Task: estimate the r2SCAN+U result for tetragonal NiMnTeO6 (#113).
Answer: unit cell volume 186.7 Å³ and number of formula units Z 2

Q: What does DFT-r2SCAN give for orthorhombic YSeF (#62)?
A: The cell volume V is 258.0 Å³ and the number of formula units Z is 4.

Q: What does DFT-PBEsol give for trigonal BaRhTeO6 (#149)?
A: The cell volume V is 136.4 Å³ and the number of atoms in the cell is 9.

Q: What does r2SCAN+U give for triclinic NiIn3O6 (#2)?
A: The unit cell volume (Z = 6) is 720.0 Å³ and the volume per atom is 12.00 Å³.

Q: What does PBEsol+D3 give for rhombohedral Ga4P2AsSb (#160)?
A: The unit cell volume (hexagonal axes, 24 atoms) is 546.1 Å³.

Q: What does MACE-MPA-0 (machine-learned potential) give for MgGa4 (I4/m)?
A: The volume of the unit cell (10 atoms) is 188.0 Å³.

Q: What does DFT-PBEsol give for HgZnS2 (P3m1)?
A: The volume of the unit cell is 88.84 Å³ and the number of formula units Z is 1.

Task: estimate the PET-OMat-S (machine-learned potential) result for rhombohedral Li2NaInCl6 (#146).
Answer: volume of the conventional unit cell (hexagonal axes, Z = 3) 686.5 Å³

Q: What does DFT-r2SCAN give for cubic K3CuO (#221)?
A: The volume of the conventional unit cell is 145.8 Å³ and the number of atoms in the cell is 5.

Task: estimate the DFT-PBEsol result for tetragonal Pb2NbTiO6 (#99).
Answer: unit cell volume (Z = 1) 126.5 Å³

Q: What does r2SCAN+rVV10 give for tetragonal SrCuTeF (#129)?
A: The unit cell volume (8 atoms) is 162.3 Å³.

Task: estimate the DFT-r2SCAN result for Cs2AgBiBr6 double perovskite.
Answer: volume of the unit cell (Z = 4) 1460 Å³

Q: What does DFT-r2SCAN give for tetragonal ThPt2 (#139)?
A: The volume of the conventional unit cell (Z = 4) is 253.0 Å³.

Q: What does DFT-r2SCAN give for Ba3Au (R-3c)?
A: The cell volume (hexagonal axes) is 1293 Å³ and the number of atoms in the cell is 24.

Q: What does DFT (LDA) give for orthorhombic Mg7ZnO8 (#65)?
A: The cell volume V is 290.0 Å³ and the number of formula units Z is 2.

Task: estimate the SevenNet-l3i5 (machine-learned potential) result for rhombohedral CoCdSi2As2 (#160).
Answer: volume of the unit cell (hexagonal axes) 317.2 Å³ and number of formula units Z 3